{"formula": "Ga2AlPAs2", "sg": "I-4m2, #119", "xc": "PBEsol", "unit cell volume [Å³]": 262.4, "number of atoms in the cell": 12}
{"formula": "ZrNb2CN2", "sg": "I4/mmm, #139", "xc": "PBEsol", "unit cell volume (12 atoms) [Å³]": 133.9, "volume per atom [Å³]": 11.16}
{"formula": "LiBi2SbO6", "sg": "P2/c, #13", "xc": "HSE06", "unit cell volume [Å³]": 306.0, "number of atoms in the cell": 20, "volume per atom [Å³]": 15.30}
{"formula": "SmPtF7", "sg": "P2_1/c, #14", "xc": "r2SCAN", "unit cell volume (Z = 4) [Å³]": 526.3, "volume per atom [Å³]": 14.62}